## Be₄NaO₇Sb [P6₃mc]
r2SCAN results
remark: signs depend on the cell's orientation
electro-optical coefficient r33: 1.10 pm/V
electro-optical coefficient r13: -0.46 pm/V
electro-optical coefficient r51: -0.45 pm/V

## chalcopyrite GeMgP₂
r2SCAN results
remark: signs depend on the cell's orientation
electro-optical coefficient r63: -3.11 pm/V
electro-optical coefficient r41: -3.05 pm/V

## Hf₃O₈Zr [I4̄2m]
r2SCAN results
remark: signs depend on the cell's orientation
electro-optical coefficient r41: -0.35 pm/V
electro-optical coefficient r63: -0.33 pm/V

## MgS [R3m]
r2SCAN results
remark: signs depend on the cell's orientation
electro-optical coefficient r33: 1.30 pm/V
electro-optical coefficient r13: -0.31 pm/V
electro-optical coefficient r51: -0.24 pm/V
electro-optical coefficient r22: 0.05 pm/V

## AsO₈Sc₂V [I4̄m2]
r2SCAN results
remark: signs depend on the cell's orientation
electro-optical coefficient r13: -2.47 pm/V
electro-optical coefficient r51: 0.31 pm/V

## half-Heusler TiPdSn [F-43m]
r2SCAN results
remark: signs depend on the cell's orientation
electro-optical coefficient r41: -1.09 pm/V

## CH₃NH₃AsO₂·H₂O [P2₁]
r²SCAN and r²SCAN+rVV10 results
remark: signs depend on the cell's orientation
electro-optical coefficient r22: -0.85 pm/V
electro-optical coefficient r63: -0.43 pm/V
electro-optical coefficient r43: 0.30 pm/V
electro-optical coefficient r32: 0.26 pm/V
electro-optical coefficient r52: -0.24 pm/V
electro-optical coefficient r12: 0.22 pm/V

## O₁₂S₃TiZn [R3c]
r2SCAN results
remark: signs depend on the cell's orientation
electro-optical coefficient r13: -5.39 pm/V
electro-optical coefficient r33: 4.10 pm/V
electro-optical coefficient r22: -3.46 pm/V
electro-optical coefficient r51: -2.18 pm/V

## Mg2Ge2As3P [C2]
r2SCAN results
remark: signs depend on the cell's orientation
electro-optical coefficient r52: -2.38 pm/V
electro-optical coefficient r22: -0.37 pm/V

## CuCdAlTe3 [Cm]
r²SCAN and r²SCAN+rVV10 results
remark: signs depend on the cell's orientation
electro-optical coefficient r11: -4.38 pm/V
electro-optical coefficient r33: 3.13 pm/V
electro-optical coefficient r31: 2.79 pm/V
electro-optical coefficient r53: 2.62 pm/V
electro-optical coefficient r21: 2.32 pm/V
electro-optical coefficient r42: -2.11 pm/V

## Bi2O2(SO3) [P1]
r2SCAN results
remark: signs depend on the cell's orientation
electro-optical coefficient r42: -1.45 pm/V
electro-optical coefficient r63: -1.29 pm/V
electro-optical coefficient r43: 1.00 pm/V
electro-optical coefficient r23: 0.55 pm/V
electro-optical coefficient r41: -0.45 pm/V
electro-optical coefficient r52: -0.36 pm/V

## Al₂As₃In [Cc]
r²SCAN and r²SCAN+rVV10 results
remark: signs depend on the cell's orientation
electro-optical coefficient r51: 0.95 pm/V
electro-optical coefficient r13: 0.91 pm/V
electro-optical coefficient r53: -0.08 pm/V
electro-optical coefficient r31: 0.02 pm/V

## AgPN2 [I-42d]
r2SCAN results
remark: signs depend on the cell's orientation
electro-optical coefficient r41: -1.44 pm/V
electro-optical coefficient r63: -1.42 pm/V

## O₄TeZn [Pnc2]
r2SCAN results
remark: signs depend on the cell's orientation
electro-optical coefficient r51: -1.52 pm/V
electro-optical coefficient r42: -1.45 pm/V
electro-optical coefficient r13: -1.28 pm/V
electro-optical coefficient r23: -0.96 pm/V
electro-optical coefficient r33: -0.46 pm/V

## Ge₂O₇SrZr [C2]
r2SCAN results
remark: signs depend on the cell's orientation
electro-optical coefficient r12: -0.40 pm/V
electro-optical coefficient r22: -0.17 pm/V

## AlInS₄Zn [I4̄]
r2SCAN results
remark: signs depend on the cell's orientation
electro-optical coefficient r41: -2.33 pm/V
electro-optical coefficient r63: -2.05 pm/V
electro-optical coefficient r51: -0.28 pm/V
electro-optical coefficient r13: -0.20 pm/V